r²SCAN+rVV10 run on K2CdGeBr6 (R3) finished: formation energy per atom = -1.3 eV per atom
r²SCAN with HSE06 band edges run on scheelite LuNbO4 (I41/a), Mn on Nb's site (remark: further charges may be stable) finished: charge-state transition level (2−/−) referenced to the VBM = 3.15 eV, charge-state transition level (2−/−) under the CBM = 2.20 eV, charge-state transition level (3−/2−) referenced to the VBM = 3.36 eV, charge-state transition level (3−/2−) under the CBM = 1.99 eV